Compound  Symmetry  Functional  Result
KBe2CrF8  R-3  r2SCAN+U  Curie temperature T_C 0.71 K; mean-field estimate of the ordering temperature 1.4 K; θ_CW 1.4 K; magnon bandwidth W 0.37 meV
AlWTaTi  F-43m  DFT (PBEsol)  longitudinal wave velocity of the polycrystalline aggregate 4.902 km/s; v_t (polycrystal) 2.328 km/s; elastic-constant Debye temperature T_D 308.9 K
TmTlSe2  R-3m  HSE06 hybrid DFT  intrinsic Seebeck coefficient at 900 K with DOS scattering 850 μV K⁻¹
ordered TiI0.5Cl1.5  Pmn21  r2SCAN+U+rVV10 shifted to the HSE06 gap  n_a(589 nm) 2.10; index of refraction along b at a wavelength of 589 nm 2.03; real part of the refractive index for E ∥ c at 589 nm 1.93
NiSi(001)/La2SiO5(10-1) stack  -  r2SCAN+rVV10  shortest distance across the interface 1.71 Å; potential step due to the interface dipole 1.74 eV
HgLi2GeS2Te2  C2  HSE06 hybrid DFT  cell volume per atom 25.6 A^3/atom
AuSrBa  C2/m  r2SCAN+rVV10  number of electrons in occupied 5p states per Ba atom 6.0; mean energy of the filled barium 5p states measured from the Fermi level -14.48 eV; number of electrons in occupied 5d states per Au atom 9.9; mean energy of the filled gold 5d states measured from the Fermi level -4.94 eV
potassium manganese trichloride (KMnCl3)  P4/mbm  r2SCAN+U  mean Mn spin magnetic moment including the spin polarization it induces 5 μB